NbMnNi2 [I4/mmm] by DFT (r2SCAN) → cell volume 102.1 Å³, number of atoms in the cell 8
TaNb6MoC4 [P3m1] by PET-OMAD-S (machine-learned potential) → cell volume (12 atoms) 163.0 Å³